DFT results

formula, space group, system, functional, remark, result
β-gallium sesquioxide, "C2/m, #12", "As_i diffusion, +5 charge state", DFT (r2SCAN), "r2SCAN's barrier changed by +0.31 eV from the smaller supercell to the larger, so it may not be converged in the cell's size; In r2SCAN a form with the displaced host atom further from the guest, or the host further rearranged, lies up to 0.4 eV below the lowest compact form", migration barrier along [0 0 1] 1.36 eV; upper limit on E_mig for 3D diffusion 2.39 eV
tetragonal tin(II) oxide, "P4/nmm, #129", "Br_i diffusion, -1 charge state", hybrid DFT (HSE06), "The lowest form's or the saddle's largest moves, in the smaller cell and then in HSE06, add up to over 0.8 Å, so HSE06's value is less sure", migration barrier in the (0 0 1) plane 0.24 eV
bulk 2H-tungsten(IV) sulfide, "P6_3/mmc, #194", "La_i diffusion, +3 charge state", DFT (r2SCAN), "r2SCAN's barrier changed by -0.44 eV from the smaller supercell to the larger, so it may not be converged in the cell's size", migration barrier in the (0 0 1) plane 1.82 eV
orthorhombic disilicon dinitride oxide, -, "H_i diffusion, +1 charge state", DFT (r2SCAN), this method missed its lab check, migration barrier along [0 0 1] 1.61 eV